Within r²SCAN+rVV10, monoclinic Cs2Ti4O9 [C2/m, no. 12] is found to have a unit cell volume of 883.8 Å³ and a number of atoms in the cell of 60.

Within DFT (PBEsol), half-Heusler MgPtSb [F-43m, no. 216] is found to have a unit cell volume (Z = 4) of 247.2 Å³ and a volume per atom of 20.60 Å³.